Ag [R-3m] | EAM (force field) | unit-cell volume (hexagonal axes): 153.3 Å³ | number of atoms in the cell: 9 | volume per atom: 17.03 Å³
4H-SiC | PET-OMat-S (machine-learned potential) | unit-cell volume (Z = 4): 83.93 Å³ | volume per atom: 10.49 Å³
In4AlN2As3 [C2] | PET-MAD-S 1.6 (machine-learned potential) | unit-cell volume: 419.8 Å³ | number of formula units Z: 2
Ba2Zn3 [R-3m] | r2SCAN | unit-cell volume (hexagonal axes): 502.4 Å³ | number of formula units Z: 3
Ag1 Br8 V2 [C2/m] | r²SCAN+U+rVV10 | unit-cell volume (22 atoms): 681.8 Å³ | volume per atom: 30.99 Å³
C8 Sc4 Zr5 [P-1] | r2SCAN | unit-cell volume (Z = 1): 238.0 Å³
K2 P2 Si1 [Ibam] | r²SCAN+D3(BJ) | unit-cell volume (Z = 4): 528.0 Å³
H2 Mg1 O4 Si1 [Pm] | r2SCAN | unit-cell volume: 57.60 Å³ | number of formula units Z: 1
Al1 P1 Pt5 [P4/mmm] | r2SCAN | unit-cell volume (7 atoms): 104.6 Å³
Mg3 Ru1 [P6_3/mmc] | LDA | unit-cell volume (Z = 2): 132.7 Å³
C3H9Br2IS [C2/c] | HSE06 | unit-cell volume: 2177 Å³ | number of atoms in the cell: 128 | volume per atom: 17.00 Å³
Ca2N [R-3m] | rev-vdW-DF2 | unit-cell volume (hexagonal axes): 210.6 Å³ | number of atoms in the cell: 9 | volume per atom: 23.40 Å³